Computed values

## SnFe6Sc12 (space group Im-3, cubic)
r²SCAN results
zz component of the Sn electric-field-gradient tensor in its principal axis system: 0.00 ×10²¹ V/m²

## NbAlCa2O6 (space group P21/c, monoclinic), at 600 K
r²SCAN results
wavenumber below which modes carry 50% of the heat in a polycrystal with 100 nm grains: 103 cm⁻¹
wavenumber below which modes carry 90% of the heat in a polycrystal with 100 nm grains: 403 cm⁻¹